Formula  Space group  Method  RPA stabilisation of the most favourable antiparallel state with respect to the ferromagnet [meV per magnetic atom]
K2NiO2  #139  derived from the RPA on the spins' coupling (on r2SCAN+U's orbitals)  7